Computed values

- Cu3O2 (R-3m): MACE-MPA-0 (machine-learned potential) unit cell volume (hexagonal axes, Z = 3) 208.1 Å³